Calculated properties

| Compound | Space group | Theory | Result |
|---|---|---|---|
| Na2AuCoO4 | No. 8 | HSE06 | theoretical band gap E_g 3.7 eV |
| Ag2Au8Si | Imm2 | r2SCAN | CIELAB lightness L* 87; a* value 0.00; b* 13; CIELAB chroma 13 |